Compound	Symmetry	Functional	Distance to the next valence band of its spin [eV]	Distance to the valence top of the other spin [eV]
Rb3La3PaS8	R-3m	r2SCAN+rVV10	2.33	2.38